DFT results

crystal; space group; system; method; remark; result
ordered CdTe0.2Se0.8; P3m1, No. 156; V_Te, site 1a: 0 0 0.92; r2SCAN+rVV10 with HSE06 band edges; further charges may be stable; "no-phonon line energy for hole trapping by the defect in charge state +1 0.65 eV; classical NMP hole-capture barrier (initial charge state +1) 0.00 eV"
ordered Hf0.5Zr0.5O2; P-4m2, No. 115; V_O, at (x, y, z) = (0, 0.5, 0.2), Wyckoff 2g; r2SCAN with HSE06 band edges; further charges may be stable; "no-phonon line energy for hole trapping by the defect in charge state 0 4.53 eV; relaxation energy E_rel (hole capture, initial charge 0) 1.17 eV; average phonon energy for hole capture in charge state 0 47 meV; lower-bound Huang-Rhys factor for capture of a hole by the defect with charge 0 25.2; classical NMP hole-capture barrier (initial charge state 0) 2.39 eV; photoluminescence peak energy for radiative recombination of a valence-band hole with the defect in charge state 0 3.35 eV"
cubic zinc telluride; -; Hf_Zn; r2SCAN+rVV10 with HSE06 band edges; -; "ZPL energy for electron capture by the +2 charge state 1.34 eV; lattice relaxation energy for electron capture by the +2 charge state 0.15 eV; average phonon energy for electron capture in charge state +2 19 meV; emission peak energy for radiative electron capture in charge state +2 1.19 eV"
BaGe4O9; P321; interstitial Ge; r2SCAN with HSE06 band edges; "further charges may be stable; The perfect crystal gains by a distortion that a defect or a carrier set off in another calculation, so it is probably unstable at 0 K, and these numbers are for the undistorted form"; "ZPL energy for electron capture by the +4 charge state 2.66 eV; lattice relaxation energy for electron capture by the +4 charge state 1.46 eV; average phonon energy for electron capture in charge state +4 25 meV; lower bound on the Huang–Rhys factor S for electron capture in charge state +4 58.3; classical barrier for nonradiative electron capture in the +4 charge state 0.24 eV; emission peak energy for radiative electron capture in charge state +4 1.19 eV"
CuAuGa2O4; P-6m2; Cr on Cu's site; r2SCAN with HSE06 band edges; -; "no-phonon line energy for hole trapping by the defect in charge state 0 0.78 eV; relaxation energy E_rel (hole capture, initial charge 0) 0.20 eV; average phonon energy for hole capture in charge state 0 76 meV; lower-bound Huang-Rhys factor for capture of a hole by the defect with charge 0 2.6; classical NMP hole-capture barrier (initial charge state 0) 0.42 eV; photoluminescence peak energy for radiative recombination of a valence-band hole with the defect in charge state 0 0.58 eV"
Bi2BrNdO4; P4/mmm, No. 123; V_Nd; r2SCAN with HSE06 band edges; further charges may be stable; "ZPL energy for electron capture by the -2 charge state 1.18 eV; lattice relaxation energy for electron capture by the -2 charge state 1.04 eV; average phonon energy for electron capture in charge state -2 36 meV; lower bound on the Huang–Rhys factor S for electron capture in charge state -2 28.5; classical barrier for nonradiative electron capture in the -2 charge state 0.00 eV"
ErMoO4F; P21/c; Mg on Er's site; r2SCAN with HSE06 band edges; further charges may be stable; "ZPL energy for electron capture by the 0 charge state 3.75 eV; lattice relaxation energy for electron capture by the 0 charge state 2.02 eV; average phonon energy for electron capture in charge state 0 52 meV; lower bound on the Huang–Rhys factor S for electron capture in charge state 0 39.2; classical barrier for nonradiative electron capture in the 0 charge state 0.37 eV; emission peak energy for radiative electron capture in charge state 0 1.73 eV"
scheelite-type barium molybdate(VI); I4_1/a, No. 88; Pm_Ba; r2SCAN with HSE06 band edges; further charges may be stable; "no-phonon line energy for hole trapping by the defect in charge state 0 4.28 eV; relaxation energy E_rel (hole capture, initial charge 0) 1.03 eV; average phonon energy for hole capture in charge state 0 78 meV; lower-bound Huang-Rhys factor for capture of a hole by the defect with charge 0 13.1; classical NMP hole-capture barrier (initial charge state 0) 2.58 eV; photoluminescence peak energy for radiative recombination of a valence-band hole with the defect in charge state 0 3.26 eV"
ordered GaSb0.5P0.5; I-42d, No. 122; P_Ga; r2SCAN with HSE06 band edges; -; "ZPL energy for electron capture by the +1 charge state 0.84 eV; lattice relaxation energy for electron capture by the +1 charge state 0.15 eV; average phonon energy for electron capture in charge state +1 31 meV; classical barrier for nonradiative electron capture in the +1 charge state 0.83 eV; emission peak energy for radiative electron capture in charge state +1 0.69 eV; emission linewidth at 300 K for electron capture by the +1 charge state 0.22 eV"
Ag2SnTe2S; Cmc21; N on Te's site; r2SCAN+rVV10 with HSE06 band edges; -; "ZPL energy for electron capture by the 0 charge state 0.31 eV; lattice relaxation energy for electron capture by the 0 charge state 0.12 eV; average phonon energy for electron capture in charge state 0 24 meV; classical barrier for nonradiative electron capture in the 0 charge state 0.08 eV; emission peak energy for radiative electron capture in charge state 0 0.20 eV; emission linewidth at 300 K for electron capture by the 0 charge state 0.19 eV"
GeO6Se2; Pa-3, No. 205; H_i; r2SCAN with HSE06 band edges; -; "no-phonon line energy for hole trapping by the defect in charge state 0 3.37 eV; relaxation energy E_rel (hole capture, initial charge 0) 1.67 eV; average phonon energy for hole capture in charge state 0 56 meV; classical NMP hole-capture barrier (initial charge state 0) 0.43 eV; photoluminescence peak energy for radiative recombination of a valence-band hole with the defect in charge state 0 1.70 eV; photoluminescence linewidth at 300 K for recombination of a valence-band hole with the defect in charge state 0 0.81 eV"
alpha-zinc pyrovanadate; -; H_i; r2SCAN with HSE06 band edges; -; "no-phonon line energy for hole trapping by the defect in charge state 0 2.73 eV; relaxation energy E_rel (hole capture, initial charge 0) 0.70 eV; average phonon energy for hole capture in charge state 0 98 meV; photoluminescence peak energy for radiative recombination of a valence-band hole with the defect in charge state 0 2.03 eV"
bismuth orthoborate (BiBO3); P2_1/c, No. 14; F_O, site multiplicity 4, Wyckoff letter e, coordinates 0.17 0.62 0.47; r2SCAN with HSE06 band edges; further charges may be stable; "no-phonon line energy for hole trapping by the defect in charge state -1 3.12 eV; relaxation energy E_rel (hole capture, initial charge -1) 1.40 eV; average phonon energy for hole capture in charge state -1 62 meV; classical NMP hole-capture barrier (initial charge state -1) 0.53 eV; photoluminescence peak energy for radiative recombination of a valence-band hole with the defect in charge state -1 1.72 eV; photoluminescence linewidth at 300 K for recombination of a valence-band hole with the defect in charge state -1 0.76 eV"
Ba2O3Sr; Immm, No. 71; O_i; r2SCAN with HSE06 band edges; further charges may be stable; "no-phonon line energy for hole trapping by the defect in charge state -2 1.88 eV; relaxation energy E_rel (hole capture, initial charge -2) 1.14 eV; classical NMP hole-capture barrier (initial charge state -2) 0.12 eV; photoluminescence peak energy for radiative recombination of a valence-band hole with the defect in charge state -2 0.75 eV"
B6P; R-3m; Ge on P's site; r2SCAN with HSE06 band edges; -; "ZPL energy for electron capture by the 0 charge state 2.34 eV; lattice relaxation energy for electron capture by the 0 charge state 0.21 eV; average phonon energy for electron capture in charge state 0 91 meV; lower bound on the Huang–Rhys factor S for electron capture in charge state 0 2.3; classical barrier for nonradiative electron capture in the 0 charge state 5.47 eV; emission peak energy for radiative electron capture in charge state 0 2.13 eV"
monoclinic Dy2O3; C2/m; Mg on Dy's site, site 4i at 0.47 0 0.19; r2SCAN with HSE06 band edges; -; "ZPL energy for electron capture by the 0 charge state 4.60 eV; lattice relaxation energy for electron capture by the 0 charge state 1.08 eV; average phonon energy for electron capture in charge state 0 50 meV; lower bound on the Huang–Rhys factor S for electron capture in charge state 0 21.7; classical barrier for nonradiative electron capture in the 0 charge state 2.89 eV; emission peak energy for radiative electron capture in charge state 0 3.53 eV"